DFT results

According to r2SCAN with HSE06 band edges, a chlorine-for-oxygen substitution (Cl_O) in Ta2O3(TeO3)2 (#14) (site 4e at 0.28 0.07 0.91) (remark: further charges may be stable) has a transition level above valence band (+1/-1) of 3.77 eV and a transition level below conduction band (+1/-1) of 0.90 eV.
According to rev-vdW-DF2, MgZrSb (I4/mmm) has a density of states within about 0.2 eV of the Fermi level of 0.469 states/eV per atom.
According to HSE06, AgIBr2 (#12) has a calculated least direct gap of 1.39 eV, a calculated band gap with spin-orbit coupling of 1.31 eV and a calculated least direct gap with spin-orbit coupling of 1.36 eV.
At the r2SCAN+rVV10 level, Ba3In2Se6 (C2/c) shows a nearest neighbours (In–Se) of 2.53 Å and a nearest neighbours (Ba–Se) of 3.25 Å.
According to r2SCAN, ordered Hf0.5Zr0.5Ir (#63) has a plasma frequency of 4.14 eV, a rms Fermi velocity of 6.13 ×10⁵ m/s, a resistivity times mean free path of 18.3 ×10⁻¹⁶ Ω m², a lowest plasma frequency of 2.18 eV, a highest plasma frequency of 5.74 eV and a resistivity times mean free path along best axis of 10.3 ×10⁻¹⁶ Ω m².
At the r2SCAN level, BaBi2Mo4O16 (#15) (at 300 K) shows a frequency below which heat is carried (50%) of 37 cm-1 and a frequency below which heat is carried (90%) of 272 cm-1.
At the r2SCAN level, LuAg2ScO4 (#164) shows a nearest neighbours (Ag–O) of 2.07 Å, a nearest neighbours (Sc–O) of 2.15 Å and a nearest neighbours (Lu–O) of 2.20 Å.
At the rMS-RPBEl level, MoAu (#59) shows a formation energy of 0.16 eV per atom.
According to r2SCAN, CaPt2GaSn (#129) (remark: elastically unstable) has a density of 10 g/cm³.
According to r2SCAN, the Sc2RhIr11Sn2B2 (11-2) surface (#8) has a surface energy of 2.34 J/m².
At the r2SCAN+rVV10 level, HgH2F3 (#11) shows a formation energy of -1.54 eV per atom.
According to r2SCAN, Ba5Cr5O14 (#164) has an elongation of the equilibrium shape of 1.15, a flatness of the equilibrium shape of 1, a share of the equilibrium shape on its main form of face of 31 %, a mean surface energy of the equilibrium shape of 0.88 J/m², a formation energy of a 5 nm particle of -2.615 eV per atom and a sphericity of the equilibrium shape of 0.953.
At the r2SCAN level, Hf6MnIr5 (#71) shows a resistivity times mean free path along worst axis of 17.2 ×10⁻¹⁶ Ω m².
At the r2SCAN level, W2Cr3Fe (#166) shows an absorption of a small sphere in water (400 to 700 nm) of 8.8 μm²/μm³ and an absorption of a small sphere in water (700 to 1350 nm) of 3.1 μm²/μm³.
At the HSE06 level, Hf on Si's site next to interstitial Na in α-quartz SiO2 (P3221) shows a metastable transition level above valence band (+1/0) of 6.83 eV and a metastable transition level below conduction band (+1/0) of 0.95 eV.
According to r2SCAN, SmMg2H7 (#92) has a volume of 9.0 Å³ per atom.
According to PET-OMAD-S (machine-learned potential), Rh4Bi4Se3S (#146) has a volume of 20.2 Å³ per atom.
At the r2SCAN+rVV10 with HSE06 band edges level, a chromium-for-tin substitution (Cr_Sn) in Sn(IO3)4 (#2) shows a transition level above valence band (-3/-4) of 4.13 eV and a transition level below conduction band (-3/-4) of 0.08 eV.
According to r2SCAN, Ta10Ga6N (#162) has a mean Bader basin volume (Ta) of 15.7 Å³, a mean Bader basin volume (Ga) of 16.7 Å³ and a mean Bader basin volume (N) of 10.5 Å³.
According to r2SCAN, ScMgAg2 (#225) has a nearest neighbours (Mg–Ag) of 2.91 Å and a nearest neighbours (Sc–Ag) of 2.91 Å.
At the r2SCAN+rVV10 level, Tl3Sm2HoTe6 (#12) shows a mean Bader charge (Tl) of 0.50 e, a mean Bader charge (Sm) of 1.74 e, a mean Bader charge (Ho) of 1.77 e and a mean Bader charge (Te) of -1.13 e.
According to r2SCAN+U, CoPd2F9 (#5) has a magnetisation of 0.16 T.
At the r2SCAN with HSE06 band edges level, a potassium-for-barium substitution (K_Ba) in Ba3Al4O9 (#2) (site 2i at 0.3 0.22 0.46, in the growth that favours it most) (remark: further charges may be stable) shows a formation energy with Fermi level at valence band top (charge 0) of 1.30 eV and a formation energy with Fermi level at valence band top (charge -1) of 2.96 eV.
According to PBEsol, a nickel-for-indium substitution (Ni_In) in A15 Nb3In (1 in 8) has a density of states within about 0.4 eV of the Fermi level of 1.269 states/eV per atom.